Formula	Symmetry	Method	E(VB) − E(VB−1) [eV]
aluminium arsenate	I4₁md	r2SCAN	0.57
LiAcBiH	P3m1	r2SCAN	0.00
barium magnesium fluoride	Cmc2₁	r2SCAN	0.00
GaSiS₃	P3̄1m	r2SCAN+rVV10	0.37
BaCr2AsO10	P-1	r2SCAN	0.08
RbS2AtO8	C2/m	r2SCAN	0.43
KSnSb	P63mc	r2SCAN+rVV10	0.59
Cs₂RbAsO₄	Imm2	r2SCAN	0.00